DFT results

Compound; Symmetry; Case; Functional; Remark; Result
K2ZrS3; Cmc2_1, #36; gap: HSE06, wavelength: 589, thickness: 500; r2SCAN+rVV10; -; computed Kane parameter E_p for the transition across the lowest direct bandgap 0.48 eV
MgCr2O4; Fd-3m, #227; -; r2SCAN+U; -; "modulus of elasticity in shear 76.7 GPa; Young's modulus 202 GPa"
LuCdSbTe; P3m1; -; hybrid DFT (HSE06); -; V/N 31.8 Å³ per atom
WMoGe2Si2; P4/mmm, #123; -; DFT (r2SCAN); -; lowest zone-center optical phonon frequency (negative if imaginary) 137.1 cm-1
PtSe2; -; ultrathin sheet, in-plane strain: +1.5%, biaxial; PET-MAD-S 1.6 (machine-learned potential); -; lowest zone-center optical phonon frequency (negative if imaginary) 160.8 cm-1
Ti7NiSi8; Cm, #8; -; SevenNet-l3i5 (machine-learned potential); -; lowest zone-center optical phonon frequency (negative if imaginary) 60.56 cm-1
InGa3Sb4; R3m, #160; -; DFT (r2SCAN); -; lowest zone-center optical phonon frequency (negative if imaginary) 31.60 cm-1
AuCuGe2; P-3m1; -; PET-MAD-S 1.6 (machine-learned potential); -; lowest zone-center optical phonon frequency (negative if imaginary) 75.62 cm-1
MgHfS3; Fddd, #70; -; DFT (r2SCAN); -; E_f -1.73 eV/atom
TlIn3AsP3; Pmm2; -; r2SCAN with spin-orbit coupling; -; "CBM spin splitting (r2SCAN) 1 meV; r²SCAN conduction-band-edge Rashba constant 0.32 eV Å; uniaxial spin fraction at the CB edge (r2SCAN) 53 %; overall uniaxial spin fraction at the conduction band minimum in r²SCAN 53 %; r2SCAN VBM valley splitting 0.000 meV"
NaPrMn2O6; Pmn21; -; DFT (r2SCAN); 4f moments left out; net magnetic moment μ 0.00 Bohr magnetons per atom
Na5SnSb4; Cmmm, #65; -; r2SCAN+rVV10; -; "mass per unit volume 4.73 g/cm³; atomization energy per atom 2.40 eV/atom; DOS at E_F 0.328 per eV per atom"
BiSbSTe2; R3m, #160; ultrathin sheet, 1-layer slab; PET-OMat-S+D3(BJ) (machine-learned potential); -; cleavage energy E_cl 0.41 J/m²
Ne2MoS2; P-3m1; -; G0W0 from r2SCAN; -; minimum direct gap from r²SCAN-based G₀W₀ 1.93 eV
anti-rutile Ti2N; -; -; isotropic Eliashberg theory in PBEsol; -; T_c (isotropic Migdal–Eliashberg) 0.0 K
LuAlO3 perovskite; -; temperature: 300; Boltzmann equation in PET-MAD, on a structure that the potential relaxed and DFT didn't; -; "off-diagonal fraction κ_OD/κ_L at 300 K (phonon Boltzmann transport, MLFF) 6 %; fractional four-phonon scattering rate Γ_4/Γ_tot of heat-carrying phonons at 300 K from the Boltzmann transport equation (BTE) using an ML interatomic potential 4 %; Λ_50 at 300 K (phonon BTE, MLIP) 56.0 nm"
K2TaCl6; I4/mmm, #139; -; hybrid DFT (HSE06); -; computed lowest direct bandgap 1.37 eV
Pd2CuSn; I4/mmm, #139; -; DFT (r2SCAN); -; V/N 15.4 Å³ per atom
Cs3As5O9; P31m, #157; -; hybrid DFT (HSE06); -; computed lowest direct bandgap 4.51 eV
HgZn3S4; P3m1; -; PBE0@PBE; -; computed smallest valence-to-conduction band gap at the same k-point 2.586 eV
PdAsSe; P2_13, #198; -; r2SCAN+rVV10; -; "width of the photon-energy interval showing hyperbolic behaviour 0.00 eV; C* value in CIELAB colour space 3; CIE 1976 lightness (L*) 72; a* (+ red, − green) 2; CIE b* -3; plasma energy (minimum over polarisation directions) 3.59 eV"
BiI3; Cmcm, #63; -; r2SCAN+D4, averaged at 300 K; -; mean hole effective mass m_h* 1.42 mₑ
YVB4; Cmmm, #65; -; DFT (r2SCAN); -; "mass per unit volume 5.07 g/cm³; ΔE vs. competing phases -15 meV per atom; atomization energy per atom 6.36 eV/atom; DOS at E_F 0.18 per eV per atom"
PuMnH8; Fm-3m, #225; -; DFT (r2SCAN); -; "highest magnetic moment on any atom 4.75 μ_B; μ_0M_s 0.83 T; absolute value of the spin polarization at E_F 93 %; E(lowest non-FM order) − E(FM) 15 meV per magnetic atom"